First-principles data

| compound | symmetry | system | functional | surface electron affinity χ [eV] | lab value |
|---|---|---|---|---|---|
| rutile titanium dioxide | No. 136 | (001) facet, 8.9 Å thick film | PBE | 3.89 | TiO2 (rutile, P42/mnm): surface electron affinity = 3.9 eV (approximate) |